DFT results

* CaHI [P4/nmm, no. 129], atomically thin sheet, 1L: PET-OMat-S+D3(BJ) (machine-learned potential) cleavage energy 0.29 J/m²
* TiS2I2 [P-1, no. 2], atomically thin sheet, number of layers: 2: HSE06+D3 cleavage energy 0.17 J/m²
* MgWO4 [C2/c, no. 15], atomically thin sheet, 1L: PET-OMat-S+D3(BJ) (machine-learned potential) cleavage energy 0.40 J/m²
* MnGeS4 [C2/m], sheet, 2 layers: rVV10 cleavage energy 0.46 J/m²
* AsS2 [C2, no. 5], atomically thin sheet, number of layers: 3: rVV10 cleavage energy 0.40 J/m²
* GaAlSe3 [Cmc2_1, no. 36], atomically thin sheet, 1L: r2SCAN+D3(BJ) cleavage energy 0.31 J/m²
* NbSe2I2 [C2/m, no. 12], atomically thin sheet, 1L: HSE06+D3 cleavage energy 0.18 J/m²
* ZrTiI4 [Cm, no. 8], atomically thin sheet, 1L: HSE06+D3 cleavage energy 0.20 J/m²
* UO2F2 [R-3m, no. 166], atomically thin sheet, number of layers: 2: rVV10 cleavage energy 0.26 J/m²
* ZrPtSSe3 [Pm, no. 6], atomically thin sheet, number of layers: 3: r2SCAN+D3(BJ)-ATM cleavage energy 0.33 J/m²
* PtVMoSe6 [Cm, no. 8], atomically thin sheet, 1L: r2SCAN+rVV10+SOC cleavage energy 0.47 J/m²
* TiMo2S6 [Cm, no. 8], atomically thin sheet, 1L: rVV10 cleavage energy 0.47 J/m²